Calculated properties

BaTiO3 (R-3, no. 148) was studied in WC, where its cell volume V (hexagonal axes) equals 424.8 Å³ and its number of atoms in the cell equals 30.
Within LAK, YB4 (P4/mbm) is found to have a conventional cell volume (Z = 4) of 204.8 Å³ and a volume per atom of 10.24 Å³.